Simulation summary

Task: estimate the r2SCAN meta-GGA result for hexagonal AuLi₁₅ (P6̄m2, hexagonal).
Answer: net magnetisation per formula unit 0.00 Bohr magnetons

Task: estimate the DFT-LDA result for tetragonal Fe₅Pd₄Pt (P4/mmm, tetragonal) (remark: another spin order may be lower).
Answer: net magnetisation per formula unit 15.82 Bohr magnetons

Task: estimate the r2SCAN meta-GGA result for CdSiO3 (P-1).
Answer: net magnetisation per formula unit 0.00 Bohr magnetons

Q: What does r2SCAN+U give for tetragonal AgAsCa₂Ni₂O₁₂V₂ (I4₁/acd, tetragonal) (remark: the magnetic order is undecided)?
A: The net magnetisation per formula unit is 4.0 Bohr magnetons.

Q: What does r2SCAN meta-GGA give for tetragonal Pt₅Zn₄Zr (P4/mmm, tetragonal)?
A: The net magnetisation per formula unit is 0.44 Bohr magnetons.

Task: estimate the r2SCAN meta-GGA result for monoclinic As₂CoRuV₂ (P2₁/m, monoclinic).
Answer: net magnetisation per formula unit 0.00 Bohr magnetons

Q: What does PBE+U give for MnZnOTe (P3m1) (remark: another spin order may be lower)?
A: The net magnetisation per formula unit is 5.02 Bohr magnetons.

Task: estimate the r2SCAN meta-GGA result for monoclinic BIr₄ (Pm, monoclinic).
Answer: net magnetisation per formula unit 0.00 Bohr magnetons

Task: estimate the r2SCAN+rVV10 result for K4Cu3Cl8 (Cmmm).
Answer: net magnetisation per formula unit 0.00 Bohr magnetons

Q: What does r2SCAN+U give for tetragonal F₁₂K₃Mn₂Rb (P4̄m2, tetragonal) (remark: the magnetic order is undecided)?
A: The net magnetisation per formula unit is 0.00 Bohr magnetons.

Task: estimate the HSE06 hybrid DFT result for monoclinic CuO₆Sr₃Ti (C2/c, monoclinic) (remark: another spin order may be lower).
Answer: net magnetisation per formula unit 1.00 Bohr magnetons

Task: estimate the r2SCAN meta-GGA result for monoclinic Ac₂AsHO₂ (Cm, monoclinic).
Answer: net magnetisation per formula unit 0.00 Bohr magnetons